{"formula": "rhombohedral Ba2PdPtCu6", "sg": "R-3m", "xc": "r²SCAN", "localised surface plasmon Q factor (−ε_1/ε_2) for 633 nm light": 0.41, "absorptance averaged over the solar spectrum in the opaque limit [%]": 44, "visible light transmission (VLT) through a 10 nm film [%]": 31, "spectral width of the hyperbolic regime [eV]": 0.00, "mean imaginary part of the interband dielectric function from 800 to 2500 nm": 31}